Computed values

[r2SCAN meta-GGA] Ti4V9 (R-3m): ρλ product along the least favorable axis = 22.5 ×10⁻¹⁶ Ω m², spin polarization of the current = -16 %
[r2SCAN meta-GGA] rhombohedral Co₃VHf₂ (R3̄m): ρλ product along the least favorable axis = 12.2 ×10⁻¹⁶ Ω m²
[r2SCAN meta-GGA] tetragonal Ru₂HoSi₂ (I4/mmm): ρλ product along the least favorable axis = 16.0 ×10⁻¹⁶ Ω m²
[r²SCAN+U] monoclinic Ti₄CO₅ (C2/m): ρλ product along the least favorable axis = 77.3 ×10⁻¹⁶ Ω m²
[r2SCAN meta-GGA] monoclinic SnCo₂La₂GeC (Cm): ρλ product along the least favorable axis = 21.7 ×10⁻¹⁶ Ω m²
[r2SCAN meta-GGA] ScZrPd14 (P4/mmm): ρλ product along the least favorable axis = 14.9 ×10⁻¹⁶ Ω m²
[r2SCAN meta-GGA] monoclinic Ag₂MgSr₂ (C2/m): ρλ product along the least favorable axis = 25.0 ×10⁻¹⁶ Ω m²
[r2SCAN meta-GGA] monoclinic Zn₄Ag₃Pt₂ (C2/m): ρλ product along the least favorable axis = 16.2 ×10⁻¹⁶ Ω m²
[r2SCAN meta-GGA] monoclinic SnRh₂Sr₂ (C2/c): ρλ product along the least favorable axis = 63.0 ×10⁻¹⁶ Ω m²
[r2SCAN meta-GGA] tetragonal InRh₃Hf₂ (P4/mmm): ρλ product along the least favorable axis = 67.5 ×10⁻¹⁶ Ω m²
[r2SCAN meta-GGA] tetragonal NiVLaP₂ (I4̄m2): ρλ product along the least favorable axis = 42.0 ×10⁻¹⁶ Ω m², spin polarization of the current = 85 %
[r2SCAN meta-GGA] tetragonal Au₂Pd₈As (P4/mmm): ρλ product along the least favorable axis = 19.1 ×10⁻¹⁶ Ω m²
[r2SCAN meta-GGA] YGa2Sn2 (Cmcm): ρλ product along the least favorable axis = 21.1 ×10⁻¹⁶ Ω m²
[r2SCAN meta-GGA] orthorhombic ZnMgRbF₆ (Imma): ρλ product along the least favorable axis = 75.7 ×10⁻¹⁶ Ω m², spin polarization of the current = -100 %
[r2SCAN meta-GGA] orthorhombic Ni₁₀LaSi₂ (Immm): ρλ product along the least favorable axis = 21.7 ×10⁻¹⁶ Ω m², spin polarization of the current = 7 %
[r2SCAN meta-GGA] Hf4Ti2Ga3C3 (C2/c): ρλ product along the least favorable axis = 65.1 ×10⁻¹⁶ Ω m²
[r2SCAN meta-GGA] monoclinic Ga₂In₄Sr₃ (C2/m): ρλ product along the least favorable axis = 57.6 ×10⁻¹⁶ Ω m²
[r2SCAN meta-GGA] trigonal AuNiSb₂ (P3̄m1): ρλ product along the least favorable axis = 16.3 ×10⁻¹⁶ Ω m²
[r2SCAN meta-GGA] Fe5SiB2 (I4/mcm): ρλ product along the least favorable axis = 14.0 ×10⁻¹⁶ Ω m², spin polarization of the current = 43 %
[r2SCAN meta-GGA] tetragonal Be₁₂Au (I4/mmm): ρλ product along the least favorable axis = 15.4 ×10⁻¹⁶ Ω m²
[r2SCAN meta-GGA] hexagonal ZnIrY (P6̄2m): ρλ product along the least favorable axis = 20.6 ×10⁻¹⁶ Ω m²
[r2SCAN meta-GGA] orthorhombic Al₄NiCa (Pmma): ρλ product along the least favorable axis = 30.6 ×10⁻¹⁶ Ω m²
[r2SCAN meta-GGA] Ta4W5 (P-3m1): ρλ product along the least favorable axis = 9.48 ×10⁻¹⁶ Ω m²
[r2SCAN meta-GGA] tetragonal Mg₂SrGeSi (I4mm): ρλ product along the least favorable axis = 43.4 ×10⁻¹⁶ Ω m²
[r2SCAN meta-GGA] tetragonal SnTl₂Ce (P4/mmm): ρλ product along the least favorable axis = 14.7 ×10⁻¹⁶ Ω m²
[r2SCAN meta-GGA] tetragonal PtPd₉Co₂ (P4/mmm): ρλ product along the least favorable axis = 12.6 ×10⁻¹⁶ Ω m², spin polarization of the current = 32 %
[r2SCAN meta-GGA] monoclinic Pt₄FeNb (C2/m): ρλ product along the least favorable axis = 16.8 ×10⁻¹⁶ Ω m², spin polarization of the current = -13 %
[r2SCAN meta-GGA] SrMgCu2Zn2 (P-3m1): ρλ product along the least favorable axis = 27.9 ×10⁻¹⁶ Ω m²
[r2SCAN meta-GGA] orthorhombic BeMo₄B₃ (Pmm2): ρλ product along the least favorable axis = 12.4 ×10⁻¹⁶ Ω m²
[r2SCAN meta-GGA] MnSb (Pmma): ρλ product along the least favorable axis = 66.7 ×10⁻¹⁶ Ω m²
[r2SCAN meta-GGA] rhombohedral Co₄Fe (R3̄m): ρλ product along the least favorable axis = 7.64 ×10⁻¹⁶ Ω m², spin polarization of the current = 68 %
[r2SCAN meta-GGA] tetragonal Pd₃YB (P4mm): ρλ product along the least favorable axis = 22.8 ×10⁻¹⁶ Ω m²